First-principles data

crystal	symmetry	theory	result
HfMoC2	P63/mmc	r2SCAN	volume of the unit cell (Z = 2) 89.44 Å³
rhombohedral Y$_{3}$Pd$_{4}$	R$\bar{3}$, No. 148	r2SCAN	volume of the unit cell (hexagonal axes, Z = 6) 864.4 Å³